compound & symmetry & method & result \\
\hline
RbKHfS3 & C2/c & r2SCAN+rVV10 & electrons per atom (filled shells, Rb 4p) 6.0; band centre from the valence band top (filled shells, Rb 4p) -10.38 eV; electrons per atom (filled shells, K 3p) 6.0; band centre from the valence band top (filled shells, K 3p) -12.91 eV; electrons per atom (filled shells, Hf 5d) 2.6; electrons per atom (filled shells, S 3p) 4.9 \\
Sc2PtCu & Fm-3m & r2SCAN & electrons per atom (filled shells, Sc 3d) 1.9; band centre from the Fermi level (filled shells, Sc 3d) -2.48 eV; electrons per atom (filled shells, Pt 5d) 9.0; band centre from the Fermi level (filled shells, Pt 5d) -3.97 eV; electrons per atom (filled shells, Cu 3d) 9.7; band centre from the Fermi level (filled shells, Cu 3d) -3.24 eV \\
BaMo$_{3}$Te$_{3}$ & #176 & r2SCAN+rVV10 & electrons per atom (filled shells, Te 5p) 4.6; band centre from the Fermi level (filled shells, Te 5p) -4.15 eV \\
AgZnIn2 & R-3m & r2SCAN & electrons per atom (filled shells, In 5p) 2.4; band centre from the Fermi level (filled shells, In 5p) -3.55 eV \\